Simulation summary

Formula & Symmetry & Functional & Remark & Result \\
\hline
BaAc2P2 & P4/nmm & DFT-r2SCAN & - & conventional cell volume (20 atoms) 773.6 Å³ \\
BaAg2PdF6 & C2/m & DFT-r2SCAN & - & unit cell volume 322.2 Å³; number of atoms in the cell 20 \\
Sn4PbGe3 & P3m1 & DFT (LDA) & - & unit cell volume (8 atoms) 243.4 Å³ \\
WMoS3Se & P3m1 & PET-OMat-S+D3(BJ) (machine-learned potential) & - & unit cell volume (6 atoms) 108.6 Å³; volume per atom 18.09 Å³ \\
Ge2O3H2 & R-3 & HSE06+D3 & - & volume of the conventional unit cell (hexagonal axes) 1172 Å³; number of formula units Z 12; volume per atom 13.96 Å³ \\
In2Ga2PAs3 & Cm & DFT-PBEsol & - & unit cell volume 395.8 Å³; number of formula units Z 2 \\
Fr2PbCl4 & I4/mmm & DFT-HSE06 & - & unit-cell volume 578.0 Å³; number of atoms in the cell 14 \\
LaTi2BiO6 & R32 & DFT-PBEsol & - & unit cell volume (hexagonal axes) 360.7 Å³; number of formula units Z 3; volume per atom 12.02 Å³ \\
MoWO4 & Pc & DFT-r2SCAN & - & cell volume 132.3 Å³; number of formula units Z 2 \\
LaAlSc2O6 & P3m1 & SevenNet-l3i5 (machine-learned potential) & - & unit cell volume 118.8 Å³; number of atoms in the cell 10 \\
CaMg5Ga2 & Immm & SevenNet-0 (machine-learned potential) & doubtful: it relaxed to a cell whose proportions differ from the given one's by over 8% & unit cell volume 373.5 Å³; number of atoms in the cell 16; volume per atom 23.34 Å³ \\
HfTiSi2 & P2_1/m & DFT-r2SCAN & - & volume of the unit cell 127.2 Å³; number of formula units Z 2 \\